cubic perovskite KMgH<sub>3</sub>(310) slab
functional: r²SCAN
surface energy: 0.57 J/m²

monoclinic ordered NaIn<sub>0.4</sub>Ga<sub>0.6</sub>O<sub>2</sub>(11-1) slab (C2/m, #12)
functional: r2SCAN+rVV10
surface energy: 1.12 J/m²

SrLa5Ag6 (Cmmm), (010) surface, 8.0 Å film
functional: SOGGA
remark: doubtful: it includes the strain energy of another functional's geometry
surface energy: 0.94 J/m²

CsGe2Br5 (P1), (-111) surface
functional: r2SCAN+rVV10
surface energy: 0.18 J/m²

tetragonal Ba<sub>4</sub>P<sub>2</sub>S(100) slab (I-42d, #122)
functional: r²SCAN
surface energy: 0.54 J/m²

tetragonal Ti<sub>8</sub>N<sub>5</sub>(001) slab (P-4m2, #115)
functional: r²SCAN
surface energy: 1.82 J/m²

hexagonal FeIrGa(10-10) slab (P-62m, #189), thickness t = 10.3 Å
functional: optPBE-vdW
remark: doubtful: it includes the strain energy of another functional's geometry
surface energy: 1.82 J/m²

orthorhombic CaH<sub>2</sub>F<sub>4</sub>(010) slab (Fddd, #70), thickness t = 12.6 Å
functional: LDA
remark: doubtful: it includes the strain energy of another functional's geometry
surface energy: 0.66 J/m²